DFT results

[r2SCAN+SOC] Sn7S5Se2 (R-3m): conventional cell volume (hexagonal axes, 42 atoms) = 1060 Å³, volume per atom = 25.23 Å³
[PBEsol] Cs2Cu2Cd2Se3S (Cm): volume of the conventional unit cell = 557.8 Å³, number of formula units Z = 2
[AM05] Ag₉BiGeIn (P3m1): unit cell volume = 220.6 Å³, number of formula units Z = 1
[HISS] CdGeN₂ (I4̄m2): cell volume = 161.4 Å³, number of atoms in the cell = 8